Computed values

r2SCAN run on YNiZnSi2 in I-4m2 finished: cell volume (Z = 2) = 156.5 Å³, volume per atom = 15.65 Å³
vdW-DF3-opt2 run on C14 ZrAl2 in P63/mmc finished: cell volume (Z = 4) = 209.9 Å³
r2SCAN+rVV10 run on CoC4H2O4·3H2O in P-1 finished: cell volume = 361.6 Å³, number of formula units Z = 2, volume per atom = 9.040 Å³
PBEsol run on TaNbN2 in P3m1 finished: cell volume = 51.27 Å³, number of formula units Z = 1, volume per atom = 12.82 Å³
r2SCANh run on TiWO5 in P-1 finished: cell volume = 155.5 Å³, number of formula units Z = 2, volume per atom = 11.11 Å³
HSE06 run on Nb2MoIr in Fm-3m finished: cell volume = 257.7 Å³, number of formula units Z = 4
PBEsol run on rock-salt TaC in Fm-3m finished: cell volume = 87.48 Å³, number of formula units Z = 4, volume per atom = 10.93 Å³
PBEsol run on Ag in P6/mmm finished: cell volume = 50.98 Å³, number of atoms in the cell = 3, volume per atom = 16.99 Å³
HSE06 run on BaZn2SiSn in I4mm finished: cell volume (Z = 2) = 233.3 Å³
r2SCAN run on Li2CuVS4 in Pma2 finished: cell volume = 374.4 Å³, number of formula units Z = 2, volume per atom = 23.40 Å³
HSEsol run on RuSi in F-43m finished: cell volume (8 atoms) = 141.5 Å³, volume per atom = 17.69 Å³
r2SCAN run on Nb3Ru2Al7 in Fmmm finished: cell volume (48 atoms) = 741.1 Å³